Calculated properties

crystal & symmetry & case & method & result \\
\hline
Ti3TaAl2C2 & P3m1 & - & DFT (r2SCAN) & crystal density 6.00 g/cm³; formation energy with respect to competing phases 2 meV per atom; cohesive energy E_c 6.32 eV per atom; N(E_F) 0.34 per eV per atom \\
CsCuICl6 & P1 & - & r2SCAN+rVV10 & electron band mass 19.00 m_0 \\
Hf2ZrNbN & No. 123 & - & DFT (r2SCAN) & formation energy from the elements -0.77 eV per atom \\
YUO4 & No. 123 & - & DFT (r2SCAN) & total magnetic moment per atom 0.17 Bohr magnetons per atom \\
indium antimonate & No. 65 & - & SG4 & Voigt–Reuss–Hill shear modulus 75.18 GPa; VRH-averaged elastic modulus E 197.1 GPa; Poisson's ratio (Hill) 0.311; speed of sound (longitudinal, polycrystalline) 6.397 km/s; transverse sound velocity v_t of the polycrystalline aggregate 3.350 km/s \\
dinitrogen oxide & No. 62 & - & r2SCAN+D3(BJ) & volume per atom 15.1 Å³/atom \\
bcc W (110)/AlP (110) & - & - & r2SCAN+rVV10 & minimum distance across the interface d_min 2.44 Å; interface dipole (ID) 0.57 eV \\
K2InBiIBr5 & No. 1 & - & DFT (r2SCAN) & hole conductivity effective mass (directional harmonic mean) 0.336 m_0; ω_max(Γ) of the simulation cell 145.3 cm⁻¹; ΔE_mix vs. R3 K2InBiBr6 and R3 K2InBiI6 0.561 meV per atom \\
Rb3AgCo2Cl8 & P-3m1 & - & r2SCAN+U+rVV10 & effective mass of conduction electrons within the a–b plane 8.2 m_0; effective mass of electrons along the crystallographic c axis 13 m_0 \\
CaInIrO6 & No. 163 & - & DFT (r2SCAN) & single-crystal elastic constant C11 211 GPa; single-crystal elastic constant C12 118 GPa; single-crystal elastic constant C13 63.9 GPa; single-crystal elastic constant C33 86.3 GPa; single-crystal elastic constant C44 47.9 GPa; single-crystal elastic constant C15 9.9 GPa \\
YMgScSe4 & No. 74 & at 300 K & r2SCAN+rVV10 & 100 × F_cubic/F_harmonic at classical thermal displacements 20; percentage share of four-phonon interactions in the scattering of heat-conducting phonons 9; percentage contribution of tunneling to thermal conductivity 3 \\
CrV2NbN4 & No. 12 & - & PBEsol+SOC & average DOS within approximately ±0.2 eV of the Fermi level 0.585 states/eV per atom; largest on-site spin moment 2.090 μ_B; maximum magnitude of the site-projected orbital moment 0.026 μ_B \\
In4AsP3 & Pm-3m & +2% uniaxial strain along [110], other dimensions held & DFT (r2SCAN) & wavenumber of the lowest-lying optical phonon at the Brillouin zone centre (negative if imaginary) 43.30 cm⁻¹ \\
MgMnSi & No. 129 & - & DFT (r2SCAN) & G 48.2 GPa; E-modulus 118 GPa; ν 0.22; crystal density 3.56 g/cm³; bulk modulus (K) 70.3 GPa; A^U 0.03 \\
CaYRu2Si2 & No. 99 & - & DFT (r2SCAN) & reflectance (λ = 450 nm) 38 %; reflectance (λ = 550 nm) 48 %; reflectance (λ = 633 nm) 49 %; reflectance (λ = 650 nm) 49 % \\
Cs5NbO4F2 & No. 38 & - & r2SCAN+rVV10 & energy above the hull (EAH) 28 meV per atom; cohesive energy E_c 4.55 eV per atom; crystal density 4.64 g/cm³ \\